Computed values

At the RPBE level, the (001) surface plane of tetragonal Ni<sub>2</sub>InSi<sub>2</sub> (I4/mmm) shows an E<sub>ad</sub> of H using RPBE of -0.34 eV. At the r²SCAN level, rhombohedral MoO<sub>3</sub> (R3c) shows a hydrostatic pressure coefficient of the energy gap of 93.4 meV/GPa, a calculated band-gap deformation potential dE_g/d ln V of -2.67 eV, a calculated slope of the minimum direct gap vs. ln(V/V<sub>0</sub>) of -2.95 eV and a K of 28.6 GPa. According to r²SCAN+U+rVV10, Rb2NaVBr6 (Fm-3m) has a net magnetization of 0.20 μB per atom. According to r²SCAN+rVV10, triclinic C<sub>11</sub>H<sub>14</sub>N<sub>2</sub>OS (P-1) has a compression modulus of 12 GPa.